Calculated properties

gold tantalum selenide (AuTaSe) in C2/m
functional: r2SCAN+rVV10
volume of the conventional unit cell (Z = 52): 2976 Å³

KMnPdBr5 in P21/m
functional: r2SCAN+U+rVV10
cell volume (Z = 2): 471.8 Å³
volume per atom: 29.49 Å³

magnesium aluminum boride (MgAlB₄) in P6/mmm
functional: DFT-PBE
unit-cell volume (Z = 1): 54.00 Å³
volume per atom: 9.000 Å³

ZnAl2SnO6 in P-3m1
functional: SevenNet-l3i5+D3(BJ) (machine-learned potential)
unit cell volume (Z = 1): 111.7 Å³

Au-Sn compound Au₃Sn in I4/mmm
functional: r2SCAN+rVV10
unit cell volume: 150.3 Å³
number of formula units Z: 2

lithium yttrium scandium sulfide (Li₃Y₂ScS₆) in C2/m
functional: DFT-r2SCAN
unit cell volume: 470.9 Å³
number of formula units Z: 2

SnSi₂₃O₄₈ in C2/m
functional: r2SCAN0
cell volume V (Z = 2): 1122 Å³
volume per atom: 7.790 Å³

lead zirconium titanium oxide (Pb₂ZrTiO₆) in Fm-3m
functional: DFT-PBEsol
conventional cell volume (40 atoms): 521.5 Å³

hafnium zirconium titanium selenide (HfZrTi₂Se₈) in P2/m
functional: r2SCAN+D3(BJ)
unit-cell volume (12 atoms): 283.1 Å³
volume per atom: 23.59 Å³

Ba₂SiS₄ in P2₁/m
functional: SevenNet-l3i5 (machine-learned potential)
volume of the unit cell (Z = 2): 398.1 Å³

W-Fe-Al compound WFe₅Al₂ in R-3m
functional: revTPSS
unit cell volume (hexagonal axes, Z = 3): 277.9 Å³

nickel beryllium silicide (NiBeSi) in F-43m
functional: DFT-r2SCAN
volume of the conventional unit cell (12 atoms): 141.2 Å³